First-principles data

Formula & Space group & Theory & Result \\
\hline
CoBTe$_3$ & C2/m, monoclinic & r2SCAN+rVV10 & conventional cell volume (20 atoms) 417.0 Å³ \\
B2 AuZn & - & GGA-PBEsol & unit cell volume (2 atoms) 30.66 Å³; volume per atom 15.33 Å³ \\
CsZn4As3 & P4/mmm & r2SCAN meta-GGA & cell volume V 186.3 Å³; number of atoms in the cell 8 \\
WV3C4 & P-6m2 & AM05 & conventional cell volume 74.72 Å³; number of atoms in the cell 8 \\